First-principles data

PET-OMAD-S (machine-learned potential) predicts that GeNbSiTi (Cmm2) has a softest optical mode frequency at q = 0 (negative if unstable) of -30.08 cm⁻¹.

DFT-PBEsol predicts that perovskite-type BInSc3 has a νH of 0.219, a speed of sound (longitudinal, polycrystalline) of 6.048 km s⁻¹, a transverse wave speed cT in a polycrystalline solid of 3.628 km s⁻¹ and a Debye characteristic temperature from elastic data of 440.6 K.